Calculated properties

At the DFT (r2SCAN) level, La2NiRh3Sn4 (P-4m2) shows a reflectance (450 nm) of 40 %, a reflectance (550 nm) of 49 %, a reflectance (633 nm) of 48 % and a reflectance (650 nm) of 48 %.
At the DFT (r2SCAN) level, Co7Rh (P-6m2) shows a reflectance (450 nm) of 69 %, a reflectance (550 nm) of 69 %, a reflectance (633 nm) of 66 % and a reflectance (650 nm) of 66 %.
According to r2SCAN+rVV10, Ca2InBiSb (P2_1/m) has a reflectance (450 nm) of 39 %, a reflectance (550 nm) of 41 %, a reflectance (633 nm) of 47 % and a reflectance (650 nm) of 47 %.
According to DFT (r2SCAN), Mg5Ag4In (P4/mmm) has a reflectance (450 nm) of 81 %, a reflectance (550 nm) of 83 %, a reflectance (633 nm) of 82 % and a reflectance (650 nm) of 81 %.
At the DFT (r2SCAN) level, ScNbC2 (P63/mmc) shows a reflectance (450 nm) of 38 %, a reflectance (550 nm) of 45 %, a reflectance (633 nm) of 49 % and a reflectance (650 nm) of 51 %.
According to DFT (r2SCAN), Cu4Ge (Imma) has a reflectance (450 nm) of 53 %, a reflectance (550 nm) of 64 %, a reflectance (633 nm) of 69 % and a reflectance (650 nm) of 69 %.
At the DFT (r2SCAN) level, Pt2ZnAl (P4/mmm) shows a reflectance (450 nm) of 43 %, a reflectance (550 nm) of 48 %, a reflectance (633 nm) of 57 % and a reflectance (650 nm) of 58 %.
At the DFT (r2SCAN) level, Mg2ZnInGa (P2_1/m) shows a reflectance (450 nm) of 75 %, a reflectance (550 nm) of 73 %, a reflectance (633 nm) of 74 % and a reflectance (650 nm) of 74 %.
At the DFT (r2SCAN) level, LaNi2Cu (R3m) shows a reflectance (450 nm) of 56 %, a reflectance (550 nm) of 56 %, a reflectance (633 nm) of 53 % and a reflectance (650 nm) of 53 %.
At the DFT (r2SCAN) level, Ag5Au3 (Cmmm) shows a reflectance (450 nm) of 50 %, a reflectance (550 nm) of 91 %, a reflectance (633 nm) of 94 % and a reflectance (650 nm) of 94 %.
According to DFT (r2SCAN), TiRh4Zn2In (P4/mmm) has a reflectance (450 nm) of 55 %, a reflectance (550 nm) of 54 %, a reflectance (633 nm) of 54 % and a reflectance (650 nm) of 55 %.
According to DFT (r2SCAN), Sr3Pt3Al (Cmcm) has a reflectance (450 nm) of 38 %, a reflectance (550 nm) of 45 %, a reflectance (633 nm) of 50 % and a reflectance (650 nm) of 51 %.
According to DFT (r2SCAN), Hf5Si3N (P6_3/mcm) has a reflectance (450 nm) of 47 %, a reflectance (550 nm) of 47 %, a reflectance (633 nm) of 47 % and a reflectance (650 nm) of 47 %.
According to DFT (r2SCAN), ordered Mg0.5Zn1.5Zr (P4/mmm) has a reflectance (450 nm) of 50 %, a reflectance (550 nm) of 49 %, a reflectance (633 nm) of 51 % and a reflectance (650 nm) of 51 %.
At the DFT (r2SCAN) level, Ba2Ag4Ga3Ge (P-4m2) shows a reflectance (450 nm) of 61 %, a reflectance (550 nm) of 65 %, a reflectance (633 nm) of 67 % and a reflectance (650 nm) of 67 %.
According to DFT (r2SCAN), Ca2Ru2BP2 (C2/m) has a reflectance (450 nm) of 41 %, a reflectance (550 nm) of 37 %, a reflectance (633 nm) of 39 % and a reflectance (650 nm) of 38 %.
According to DFT (r2SCAN), La4RhSb (C2/c) has a reflectance (450 nm) of 42 %, a reflectance (550 nm) of 47 %, a reflectance (633 nm) of 52 % and a reflectance (650 nm) of 53 %.
At the DFT (r2SCAN) level, CaYAu3 (Cmcm) shows a reflectance (450 nm) of 43 %, a reflectance (550 nm) of 51 %, a reflectance (633 nm) of 58 % and a reflectance (650 nm) of 59 %.
According to DFT (r2SCAN), VRh3 (Pmmn) has a reflectance (450 nm) of 72 %, a reflectance (550 nm) of 72 %, a reflectance (633 nm) of 71 % and a reflectance (650 nm) of 70 %.
According to DFT (r2SCAN), ordered ScHf2.5Zr2.5 (C2/m) has a reflectance (450 nm) of 47 %, a reflectance (550 nm) of 52 %, a reflectance (633 nm) of 58 % and a reflectance (650 nm) of 59 %.
At the DFT (r2SCAN) level, CaScZn10 (Pmmm) shows a reflectance (450 nm) of 59 %, a reflectance (550 nm) of 55 %, a reflectance (633 nm) of 55 % and a reflectance (650 nm) of 54 %.
At the DFT (r2SCAN) level, PrZn3 (Pnma) shows a reflectance (450 nm) of 55 %, a reflectance (550 nm) of 54 %, a reflectance (633 nm) of 56 % and a reflectance (650 nm) of 56 %.
At the r2SCAN+rVV10 level, InSnSb (Cm) shows a reflectance (450 nm) of 78 %, a reflectance (550 nm) of 78 %, a reflectance (633 nm) of 77 % and a reflectance (650 nm) of 76 %.
According to DFT (r2SCAN), Sc2IrPd (P4/mmm) has a reflectance (450 nm) of 33 %, a reflectance (550 nm) of 47 %, a reflectance (633 nm) of 52 % and a reflectance (650 nm) of 54 %.